compound & space group & functional & result \\
\hline
KBiO2 & R-3m, No. 166 & SevenNet-0 (machine-learned potential) & volume of the conventional unit cell (hexagonal axes, Z = 3) 216.3 Å³; volume per atom 18.03 Å³ \\
CrSnO2 & R-3m, No. 166 & r2SCAN+U & conventional cell volume (hexagonal axes, 12 atoms) 159.5 Å³ \\
Mg3SnSe4 & Pm-3m & WC & volume of the conventional unit cell 181.6 Å³; number of formula units Z 1 \\
Ba2SrAlO & P4/mmm, No. 123 & SevenNet-l3i5 (machine-learned potential) & unit cell volume (5 atoms) 160.0 Å³; volume per atom 32.00 Å³ \\
SrScRh4 & F-43m, No. 216 & r2SCAN & cell volume (Z = 4) 420.0 Å³ \\
TlTaS3 & Pnma, No. 62 & PBEsol & unit-cell volume 448.2 Å³; number of atoms in the cell 20; volume per atom 22.41 Å³ \\
La5AgSn3 & P63/mcm & r2SCAN & conventional cell volume 573.5 Å³; number of formula units Z 2 \\
Na6SbBi & P-6m2, No. 187 & r2SCAN & cell volume 239.4 Å³; number of formula units Z 1 \\